Compound	Symmetry	System	Theory	Result
D022 NbAl3	-	(110) plane strained biaxially by +2%, remaining dimensions unchanged	revTPSS	DOS near EF (about ±0.2 eV) 0.169 states/eV per atom; ⟨vF⟩ 2.847 10⁵ m/s; energy relative to the unstrained structure 13.05 meV atom⁻¹; average in-plane normal stress (+ tensile, − compressive) 6.455 GPa
Hf2CrNi	P4/mmm, No. 123	cell parameters taken from Hf2CrPt	DFT (r2SCAN)	DOS near EF (about ±0.2 eV) 1.010 states/eV per atom; ⟨vF⟩ 2.968 10⁵ m/s; spin polarisation of the electronic states near the Fermi level -29.39 %; VRH shear modulus G 42.01 GPa; VRH Young's modulus 111.6 GPa; elastic stiffness constant C11 179.5 GPa